* monoclinic Zr$_{2}$Ti$_{2}$C$_{3}$ (C2/m): r2SCAN meta-GGA energy below which phonons contribute half of the electrical resistivity at 77 K 24 meV